Formula; Symmetry; Theory; Remark; Result
MnFeV4O12; C2; r2SCAN+U and HSE06; signs depend on the cell's orientation; "e14 coefficient -0.03 C/m²; e16 coefficient 0.05 C/m²; e21 coefficient -0.04 C/m²; e22 coefficient -0.09 C/m²; e23 coefficient -0.02 C/m²; e25 coefficient 0.02 C/m²"
Ca3O7Ti2; No. 44; DFT (r2SCAN); signs depend on the cell's orientation; "e15 coefficient -4.23 C/m²; e24 coefficient -0.63 C/m²; e31 coefficient -1.00 C/m²; e32 coefficient -0.37 C/m²; e33 coefficient -8.16 C/m²"